{"compound": "Mn3FeAs4", "space_group": "P2/m", "method": "r2SCAN + spin-orbit coupling", "κ (magnetic hardness)": 0.53, "theoretical maximum energy product [kJ/m³]": 263, "spin magnetization μ₀M [T]": 1.15}
{"compound": "Na3MnCr3Se8", "space_group": "R-3m", "method": "r2SCAN + spin-orbit coupling", "κ (magnetic hardness)": 1.09, "theoretical maximum energy product [kJ/m³]": 36, "spin magnetization μ₀M [T]": 0.43}